compound  symmetry  system  functional  remark  result  expt.
platinum silicide (PtSi)  #140  -  r²SCAN  -  interband ε2 (0.5 eV) 24; interband ε2 (0.75 eV) 21; interband ε2 (1 eV) 16; interband ε2 (1.25 eV) 7.7; interband ε2 (1.5 eV) 4.2; interband ε2 (2 eV) 3.4  -
AlGe$_{2}$Pd$_{8}$  #12  -  r²SCAN  -  field gradient Vzz (Al) 1.36 ×10²¹ V/m²; field gradient's asymmetry (Al) 0.71; quadrupole coupling size (Al) 4.83 MHz; highest NQR line (Al) 1.34 MHz; field gradient Vzz (Ge) 2.69 ×10²¹ V/m²; field gradient's asymmetry (Ge) 0.97  -
defect-spinel aluminum sulfide  -  Si at the Al position (Si$_{Al}$), growth environment most conducive to this defect, lattice site 8c (0, 0, 0)  r2SCAN with HSE06 band edges  further charges may be stable  formation energy with Fermi level at valence band top (charge +1) -0.56 eV; formation energy with Fermi level at valence band top (charge -1) 3.98 eV  -
Cl$_{6}$CoPuTl  #9  -  r2SCAN+U  -  sizes of spin moments (with spin-orbit coupling, Co) 2.68 μB; sizes of spin moments (with spin-orbit coupling, Pu) 4.56 μB  -
Mn$_{2}$O$_{6}$SnZn  #146  600 K  r2SCAN+U  -  lattice thermal conductivity (a) 3.1 W/(m K); lattice thermal conductivity (b) 3.1 W/(m K); lattice thermal conductivity (c) 2.3 W/(m K)  -
Ru3CoRh2Al6  Cmmm  -  GGA-PBEsol  doubtful: it relaxed to a cell whose proportions differ from the given one's by over 8%  formation energy -0.79 eV per atom  -
rhombohedral indium oxide  -  -  HSE  -  calculated band gap 2.78 eV  optical gap 3.7 eV (corundum (α))
Ca$_{9}$N$_{2}$Sn$_{3}$  #164  -  r²SCAN  -  vibrational free energy (50 K) 33 meV/atom; vibrational free energy (100 K) 29 meV/atom; vibrational free energy (200 K) 10 meV/atom; vibrational free energy (298 K) -20 meV/atom; vibrational free energy (600 K) -153 meV/atom; vibrational free energy (1000 K) -389 meV/atom  -